SnRbF3 (P31c) by PBEsol → volume of the conventional unit cell (20 atoms) 492.0 Å³
Pd (Fm-3m) by r2SCAN → cell volume V 60.14 Å³, number of atoms in the cell 4
Ni3Pt2Co2 (Cmmm) by MACE-MPA-0 (machine-learned potential) → cell volume V (Z = 2) 175.7 Å³
HfZnLa2O6 (R-3) by r2SCAN → cell volume (hexagonal axes) 396.0 Å³, number of atoms in the cell 30
NiCoFe2Pd (P4mm) by PBEsol → cell volume (Z = 2) 117.7 Å³, volume per atom 11.77 Å³
Rh2MnSc (P4/mmm) by r2SCAN → cell volume V 60.68 Å³, number of formula units Z 1
Sc2B3C7 (Pm) by PBE → volume of the unit cell 111.1 Å³, number of atoms in the cell 12
BaPbRu2O6 (P3m1) by SG4 → unit cell volume 143.7 Å³, number of formula units Z 1, volume per atom 14.37 Å³
Ti6BiSb (Pm-3) by PBE → cell volume V 145.9 Å³, number of atoms in the cell 8
ordered Zr0.5Ti0.5Si (Pmn21) by PBEsol → cell volume 127.4 Å³, number of atoms in the cell 8, volume per atom 15.92 Å³
TiF (R-3m) by rVV10 → volume of the conventional unit cell (hexagonal axes, Z = 6) 160.7 Å³
C14H18Br2N2Pd (P-1) by r2SCAN+rVV10 → conventional cell volume (Z = 1) 368.1 Å³
Au3Pd (I4/mmm) by r2SCAN → volume of the unit cell 134.6 Å³, number of formula units Z 2
cubic indium(III) arsenide (F-43m) by PBE → unit cell volume (8 atoms) 238.9 Å³
InGaSb2 (R-3m) by PBEsol → volume of the conventional unit cell (hexagonal axes) 303.1 Å³, number of atoms in the cell 12
half-Heusler SnPtMn by optB88-vdW → cell volume (12 atoms) 239.3 Å³, volume per atom 19.94 Å³
copper thiophosphate (I-42m) by r2SCAN → cell volume V (16 atoms) 274.7 Å³
L10 manganese aluminum by r2SCAN → volume of the unit cell 26.91 Å³, number of atoms in the cell 2
ilmenite nickel titanium oxide by r2SCAN → unit cell volume (hexagonal axes, 30 atoms) 300.3 Å³
LiNaMoO4 (I-4) by PBEsol → unit cell volume 225.6 Å³, number of formula units Z 2, volume per atom 16.11 Å³
ZrEuS3 (Pnma) by PBE+U → cell volume 471.0 Å³, number of formula units Z 4
AgLaF4 (P4/mmm) by r2SCAN+D3(BJ)-ATM → unit cell volume 94.79 Å³, number of formula units Z 1, volume per atom 15.80 Å³
LaNi2Si2 (I4/mmm) by MACE-MPA-0 (machine-learned potential) → unit cell volume (10 atoms) 165.1 Å³, volume per atom 16.51 Å³
BaMgAsH (P4/nmm) by PBEsol+D3 → volume of the conventional unit cell (Z = 2) 173.6 Å³
α-silicon nitride (P31c) by MACE-MPA-0 (machine-learned potential) → volume of the unit cell (28 atoms) 298.0 Å³
α-MgLiP by HSE06 → volume of the conventional unit cell 213.8 Å³, number of formula units Z 4, volume per atom 17.82 Å³
SnAl5Sr4 (Amm2) by HSE06 → cell volume 615.5 Å³, number of atoms in the cell 20
Ni2RhPd2 (I4mm) by r2SCAN → unit-cell volume 131.5 Å³, number of formula units Z 2, volume per atom 13.15 Å³
germanium monoselenide (C2/m) by r2SCAN+rVV10 → cell volume V 220.3 Å³, number of formula units Z 4
Y5O (R-3m) by r2SCAN+D3(BJ)-ATM → unit cell volume (hexagonal axes) 474.7 Å³, number of atoms in the cell 18, volume per atom 26.37 Å³
titanium(II) sulfide (P-6m2) by r2SCAN → unit cell volume (Z = 1) 29.66 Å³
CdBeSe2 (P-4m2) by PBEsol → unit-cell volume (Z = 1) 87.82 Å³